- Cu2In2TeS3 (space group C2), Te vacancy, in the growth that favours it most: r2SCAN with HSE06 band edges formation energy with the Fermi level at midgap 1.01 eV
- double perovskite Sr2NdTaO6, Li_Sr, under the most favorable growth conditions for the defect: r2SCAN with HSE06 band edges formation energy with the Fermi level at midgap 0.51 eV
- SrCa2P2 (space group P-3m1), Sr_i, under the most favorable growth conditions for the defect: r2SCAN+rVV10 with HSE06 band edges (remark: further charges may be stable) formation energy with the Fermi level at midgap 0.26 eV
- CdZnSe2 (space group Cm), F on Se's site, site 2a at 0.44 0 0.79, in the growth that favours it most: r2SCAN+rVV10 with HSE06 band edges formation energy with the Fermi level at midgap 0.93 eV
- CaV2O6 (space group C2/m), Li on Ca's site, in the growth that favours it most: r2SCAN with HSE06 band edges (remark: further charges may be stable) formation energy with the Fermi level at midgap 1.11 eV
- ZrO2 (space group P42/nmc), Y on Zr's site, in the growth that favours it most: r2SCAN with HSE06 band edges formation energy with the Fermi level at midgap 0.08 eV
- Ba2OSe (space group Pmn21), N on Se's site, in the growth that favours it most: r2SCAN+rVV10 with HSE06 band edges formation energy with the Fermi level at midgap 1.08 eV
- CuAuIn2S4 (space group Fmm2), S_i, under the most favorable growth conditions for the defect: r2SCAN with HSE06 band edges formation energy with the Fermi level at midgap 1.62 eV